First-principles data

| formula | symmetry | case | method | remark | highest zone-center phonon frequency [cm-1] |
|---|---|---|---|---|---|
| Al2In2Sb3As | No. 160 | - | DFT (PBEsol) | without LO-TO splitting | 346 |
| IrPt4 | I4/m | - | SevenNet-l3i5 (machine-learned potential) | without LO-TO splitting | 156 |
| IrMo3 | No. 223 | at a pressure of 5 GPa | r2SCAN meta-GGA | without LO-TO splitting | 283 |
| Mg6SSe5 | No. 12 | - | DFT (PBEsol) | without LO-TO splitting | 334 |
| Pb5SSe4 | No. 87 | - | PET-OMat-S (machine-learned potential) | without LO-TO splitting | 157 |
| In2AlSe2O2 | No. 12 | - | DFT (PBEsol) | without LO-TO splitting | 572 |
| KRbCs2F4 | No. 10 | - | DFT (PBEsol) | without LO-TO splitting | 244 |
| SrZnSeO5 | C2/c | - | r2SCAN meta-GGA | without LO-TO splitting | 737 |